First-principles data

Compound; Space group; Theory; Result
hexagonal Ta3ZrC4; P-6m2; GGA-PBEsol; unit cell volume (Z = 1) 90.50 Å³
hexagonal K2CoH7; P6_3mc; r2SCAN meta-GGA; "unit cell volume (20 atoms) 237.2 Å³; volume per atom 11.86 Å³"
monoclinic Na5P3O10; C2/c; r2SCAN meta-GGA; "unit cell volume 943.9 Å³; number of atoms in the cell 72"
orthorhombic V2MoRu5; Fmm2; r2SCAN meta-GGA; unit cell volume (32 atoms) 441.9 Å³
Zr2Pt3Al; R-3m; rMS-RPBEl; "unit cell volume (hexagonal axes) 305.3 Å³; number of formula units Z 3"
monoclinic Sr2LaNb4SbO8; P2_1/m; r2SCAN meta-GGA; unit cell volume (Z = 2) 498.2 Å³
Mg2SiGeO6; R3; rigid-ion Morse (force field); unit cell volume (hexagonal axes, 30 atoms) 283.6 Å³
tetragonal PrMn8Co4; I4/mmm; GGA-PBE; "unit cell volume 332.0 Å³; number of formula units Z 2; volume per atom 12.77 Å³"
Sb2AsPO8; Pm; PBE+D3(BJ); unit cell volume (12 atoms) 171.4 Å³
tetragonal CsIn2AsSe2; P-4m2; r²SCAN+rVV10; unit cell volume (6 atoms) 187.4 Å³
LuRh; Pm-3m; r2SCAN meta-GGA; unit cell volume (Z = 1) 37.02 Å³
SrMo2O4; P-1; HSE06 hybrid DFT; "unit cell volume 178.6 Å³; number of atoms in the cell 14"